Computed values

[r2SCAN+rVV10] Pd3AgBi (space group #11), (10-3) surface plane: work function = 4.7 eV
[r2SCAN] TmFe4B (space group #191), (10-11) surface plane, Tm termination above Fe: work function = 3.2 eV
[r2SCAN+rVV10] PuSbTe (space group #129), (101) surface plane, Te termination above Sb: work function = 4.9 eV
[r2SCAN] Ra3Zn2Ga (space group C2/c), (010) surface: work function = 1.9 eV
[PBEsol] Ta2C (space group #162), (10-10) surface plane, film 17.1 angstroms in thickness: work function = 3.6 eV
[r2SCAN] CaPtGe2 (space group Cmcm), (010) surface, ending in half a plane of Ca over Ge: work function = 2.6 eV
[r2SCAN] CaNi12B6 (space group R-3m), (10-11) surface, ending in Ca over 2 Ni: work function = 3.3 eV
[r2SCAN] Hf6N5 (space group #12), (10-1) surface plane: work function = 2.7 eV
[optB88-vdW] Ru4RhAl5, (110) surface slab, roughly 9 Å in thickness, a {310} face of the cubic parent, outermost aluminum substituted with gallium: work function = 4.6 eV
[r2SCAN+rVV10] Pd4Au3Bi (space group #139), (118) surface plane: work function = 4.9 eV
[r2SCAN] ε-Co3N, (0001) surface plane, 3 Co termination above N: work function = 4.7 eV
[r2SCAN] Bi2GaO5 (space group #15), (001) surface plane, Ga termination above O: work function = 5.7 eV